Calculated properties

Within PBEsol, Ta8Ti7SrC16 (P-1) is found to have a cell volume of 347.5 Å³, a number of atoms in the cell of 32 and a volume per atom of 10.86 Å³.
AlNb2TiC2 (P63/mmc) was studied in LAK, where its cell volume (12 atoms) equals 161.7 Å³.
L12 Pd3Sc (Pm-3m) was studied in PBEsol, where its cell volume equals 61.33 Å³, its number of formula units Z equals 1 and its volume per atom equals 15.33 Å³.
Within r2SCAN, Ca6FeN5 (Pbcm) is found to have a cell volume of 814.1 Å³, a number of formula units Z of 4 and a volume per atom of 16.96 Å³.
LiMgPdSn-type AlCoFeV was studied in r2SCAN, where its cell volume (Z = 4) equals 188.3 Å³ and its volume per atom equals 11.77 Å³.
ZnCd3S2Se2 (Cm) was studied in PBE, where its cell volume (16 atoms) equals 419.2 Å³.
Within PBEsol, NaBiTe2O8 (C2) is found to have a cell volume of 321.1 Å³ and a number of formula units Z of 2.
Within r²SCAN+SOC, HgNaCsF6 (P312) is found to have a cell volume of 188.7 Å³ and a number of atoms in the cell of 9.
Within MACE-MPA-0 (machine-learned potential), In5N2P3 (Imm2) is found to have a cell volume of 434.9 Å³ and a number of atoms in the cell of 20.
Within PET-OMat-S (machine-learned potential), ZnMgPI (P3m1) is found to have a cell volume of 117.5 Å³ and a number of formula units Z of 1.
Within r²SCAN0, Cs2HgCl4 (Pnma) is found to have a cell volume of 1025 Å³, a number of atoms in the cell of 28 and a volume per atom of 36.60 Å³.
AuAlOSe (P4/nmm) was studied in r²SCAN+rVV10, where its cell volume (Z = 2) equals 125.0 Å³ and its volume per atom equals 15.62 Å³.
ZnCdTe2 (P3m1) was studied in PBEsol, where its cell volume (4 atoms) equals 123.8 Å³.
Cd5Cu (P-3m1) was studied in optB88-vdW, where its cell volume equals 124.4 Å³ and its number of formula units Z equals 1.
SnCu2MgSe4 (I-4) was studied in PBEsol+D3(BJ), where its cell volume (Z = 2) equals 365.7 Å³.
Within PBEsol, NiLa4O8 (Cmmm) is found to have a cell volume (Z = 2) of 349.2 Å³ and a volume per atom of 13.43 Å³.
SnRu5Hf4 (P4/mmm) was studied in MACE-MPA-0 (machine-learned potential), where its cell volume (Z = 1) equals 169.6 Å³.
cubic TaKO3 was studied in PBE, where its cell volume equals 64.17 Å³, its number of atoms in the cell equals 5 and its volume per atom equals 12.83 Å³.
Within SevenNet-0 (machine-learned potential), Ag5Cl3Br2 (Immm) is found to have a cell volume (20 atoms) of 468.4 Å³.
ZnSc3C (Pm-3m) was studied in MS0, where its cell volume equals 92.29 Å³, its number of formula units Z equals 1 and its volume per atom equals 18.46 Å³.
Within SevenNet-0 (machine-learned potential), NbBiO4 (Cmc21) is found to have a cell volume (24 atoms) of 349.3 Å³ and a volume per atom of 14.55 Å³.
Within PBEsol, CoCrAs2 (Pmc21) is found to have a cell volume (8 atoms) of 108.3 Å³.
Within HSE06, Rb2HfF4Cl2 (C2/m) is found to have a cell volume (Z = 2) of 426.0 Å³ and a volume per atom of 23.66 Å³.
Within PBEsol, SiSe2 (P3221) is found to have a cell volume (Z = 3) of 222.7 Å³.
AgMo6 (Fmmm) was studied in PET-OMAD-S (machine-learned potential), where its cell volume equals 433.9 Å³ and its number of formula units Z equals 4.
BeTe (F-43m) was studied in r2SCAN, where its cell volume equals 182.0 Å³ and its number of atoms in the cell equals 8.
Within vdW-DF3-opt2, SnAl2MgO6 (P-3m1) is found to have a cell volume (Z = 1) of 112.7 Å³.
Within PET-OMAD-S (machine-learned potential), PdAgSn4 (P4/mmm) is found to have a cell volume of 141.2 Å³ and a number of atoms in the cell of 6.
Within PBEsol, InCuS2 (R-3m) is found to have a cell volume (hexagonal axes, 12 atoms) of 269.2 Å³ and a volume per atom of 22.43 Å³.
TaTlCs2Se4 (I-42m) was studied in LDA, where its cell volume (16 atoms) equals 537.8 Å³ and its volume per atom equals 33.61 Å³.
Within PET-MAD-S 1.6+D3(BJ) (machine-learned potential), PoTe3Se8 (C2) is found to have a cell volume of 697.8 Å³ and a number of formula units Z of 2.
Within GFN1-xTB (tight binding), Ga2In2BN5 (I-4m2) is found to have a cell volume (Z = 2) of 251.9 Å³.